First-principles data

GFN1-xTB (tight binding) gives N8Si5Zr in R-3m a conventional cell volume (hexagonal axes) of 398.4 Å³ and a number of atoms in the cell of 42.

PET-OMat-S (machine-learned potential) predicts that C5Si2TiV2 in P3m1 has a conventional cell volume (10 atoms) of 115.0 Å³ and a volume per atom of 11.50 Å³.

r2SCAN gives V3C2 in R-3c a conventional cell volume (hexagonal axes) of 305.1 Å³ and a number of atoms in the cell of 30.

r2SCAN gives Cu15Ga4Si in P4/mmm a conventional cell volume of 240.6 Å³, a number of formula units Z of 1 and a volume per atom of 12.03 Å³.